First-principles data

compound; symmetry; functional; abs. cross section per particle volume (small sphere in water, 400–700 nm) [μm²/μm³]; abs. cross section per particle volume (small sphere in water, 700–1350 nm) [μm²/μm³]
CrMnRhSi; F-43m; r²SCAN; 8.3; 3.1
Y3Pd2Ge4; C2/m; r²SCAN; 14; 6.1
Sc3Ni3In; Cmcm; r²SCAN; 17; 6.1
Mn2Co2NiRhGa2; P-4m2; r²SCAN; 12; 6.4
Au4Ga3Sb3; P3m1; r²SCAN; 12; 2.8
Mg2Ni21P6; Fm-3m; r²SCAN; 18; 4.6
V3Si2; P4/mbm; r²SCAN; 14; 4.5
Pt2Sn; I4/mmm; r²SCAN; 20; 6.4
Y2NiC4; Ibam; r²SCAN; 19; 7.7
Zr4IrZn3; Pmmm; r²SCAN; 15; 4.2
NbNi3Al2; P4/mmm; r²SCAN; 17; 6.9
Ba2CuAg3Sb4; P-4m2; r2SCAN+rVV10; 13; 11
SrLaMg6; Amm2; r²SCAN; 26; 4.7
W3Ir2N; P4132; r²SCAN; 8.3; 3.2
ScHfRu; Amm2; r²SCAN; 13; 4.8
Sr2PtCu3Sn4; P-4m2; r²SCAN; 25; 5.1
Zr5CP3; P6_3/mcm; r²SCAN; 15; 4.3
Ti3GaAl2; Cmmm; r²SCAN; 16; 7.0
W2N3; P63/mmc; r2SCAN+rVV10; 5.6; 6.8
Y2NiCu3Ge4; P-4m2; r²SCAN; 17; 6.6
ZrSe; P6_3/mmc; r²SCAN; 18; 5.9
CaAu2Zn5; Immm; r²SCAN; 16; 3.1
Y3PdAg2; P4/mmm; r²SCAN; 35; 7.2
Mg5Si3; I4/mcm; r²SCAN; 8.2; 4.7